{"compound": "monoclinic PdIn₃₁S₃₂", "space_group": "No. 8", "method": "r2SCAN", "remark": "the magnetic order is undecided", "magnetic moment [μB per formula unit]": 1.00}
{"compound": "Tl2NpBr2Cl4", "space_group": "C2/m", "method": "r2SCAN+rVV10", "magnetic moment [μB per formula unit]": 0.00}
{"compound": "monoclinic Li₃ScBr₆ (lithium scandium bromide)", "space_group": "No. 5", "method": "HSE06", "magnetic moment [μB per formula unit]": 0.00}
{"compound": "monoclinic AgMgGaSe₃", "space_group": "No. 8", "method": "r2SCAN+rVV10", "magnetic moment [μB per formula unit]": 0.00}
{"compound": "rhombohedral ZrBH", "space_group": "No. 166", "method": "PBE", "magnetic moment [μB per formula unit]": 0.00}
{"compound": "Fe2CoNi", "space_group": "P4/mmm", "method": "PBE", "magnetic moment [μB per formula unit]": 7.16}
{"compound": "cubic strontium titanium oxide", "method": "r2SCAN+U", "magnetic moment [μB per formula unit]": 0.00}
{"compound": "rhombohedral MgScCoNi₃", "space_group": "No. 160", "method": "r2SCAN+rVV10", "remark": "another spin order may be lower", "magnetic moment [μB per formula unit]": 2.29}
{"compound": "Sr3ZnAl4", "space_group": "Pmmn", "method": "r2SCAN", "magnetic moment [μB per formula unit]": 0.00}
{"compound": "Cu2ZrSe3", "space_group": "C2/m", "method": "r2SCAN", "magnetic moment [μB per formula unit]": 0.00}
{"compound": "cubic La₃MgO", "space_group": "No. 221", "method": "r2SCAN+rVV10", "magnetic moment [μB per formula unit]": 0.00}
{"compound": "orthorhombic TaCo₂Al₂", "space_group": "No. 69", "method": "PBEsol", "remark": "another spin order may be lower", "magnetic moment [μB per formula unit]": 2.70}
{"compound": "cubic Fe₄GaS₈", "space_group": "No. 216", "method": "r2SCAN", "remark": "not the ground state", "magnetic moment [μB per formula unit]": 7.00}
{"compound": "monoclinic Mg₂CrN₃", "space_group": "No. 15", "method": "AM05", "remark": "another spin order may be lower", "magnetic moment [μB per formula unit]": 1.00}
{"compound": "tetragonal Cu₆AgZn₆", "space_group": "No. 139", "method": "r2SCAN", "magnetic moment [μB per formula unit]": 0.00}
{"compound": "tetragonal Ni₅PdAl₂", "space_group": "No. 139", "method": "HSE06", "remark": "another spin order may be lower", "magnetic moment [μB per formula unit]": 2.43}
{"compound": "orthorhombic BaCu₂SnSe₄ (BCTSe)", "space_group": "No. 40", "method": "r2SCAN", "magnetic moment [μB per formula unit]": 0.00}
{"compound": "tetragonal AgCuIn₂Se₄", "space_group": "No. 82", "method": "r2SCAN+rVV10", "magnetic moment [μB per formula unit]": 0.00}
{"compound": "ZnP4", "space_group": "P41212", "method": "r2SCAN", "magnetic moment [μB per formula unit]": 0.00}
{"compound": "Rb2AgBiI6", "space_group": "Fm-3m", "method": "HSE06", "magnetic moment [μB per formula unit]": 0.00}
{"compound": "hexagonal CaRh₆P₄", "space_group": "No. 187", "method": "r2SCAN", "magnetic moment [μB per formula unit]": 0.00}
{"compound": "VFePt2", "space_group": "P4/mmm", "method": "r2SCAN", "magnetic moment [μB per formula unit]": 0.98}
{"compound": "trigonal KPu₂Cl₆", "space_group": "No. 162", "method": "r2SCAN+U", "magnetic moment [μB per formula unit]": 11.00}
{"compound": "hexagonal CsAu₃Te₂", "space_group": "No. 194", "method": "r2SCAN", "magnetic moment [μB per formula unit]": 0.00}
{"compound": "NaH4BO4", "space_group": "P21", "method": "r2SCAN+rVV10", "magnetic moment [μB per formula unit]": 0.00}
{"compound": "tetragonal MnOF₂", "space_group": "No. 123", "method": "SCAN+rVV10", "remark": "another spin order may be lower", "magnetic moment [μB per formula unit]": 3.0}
{"compound": "LiGaH4", "space_group": "Cmcm", "method": "r2SCAN", "magnetic moment [μB per formula unit]": 0.00}
{"compound": "rhombohedral Hf₃TaSb₄", "space_group": "No. 146", "method": "r2SCAN", "magnetic moment [μB per formula unit]": 0.00}
{"compound": "MnTcF6", "space_group": "Fm-3m", "method": "r2SCAN+U", "remark": "the magnetic order is undecided", "magnetic moment [μB per formula unit]": 0.00}
{"compound": "rocksalt hafnium mononitride", "method": "r2SCAN", "magnetic moment [μB per formula unit]": 0.00}
{"compound": "tetragonal GdVO₄ (gadolinium orthovanadate)", "space_group": "No. 141", "method": "optB88-vdW", "remark": "in its own antiferromagnetic order", "magnetic moment [μB per formula unit]": 0.00}
{"compound": "hexagonal MoFe₃", "space_group": "No. 194", "method": "r2SCAN", "remark": "doubtful: it relaxed to a cell whose proportions differ from the given one's by over 8%", "magnetic moment [μB per formula unit]": 5.47}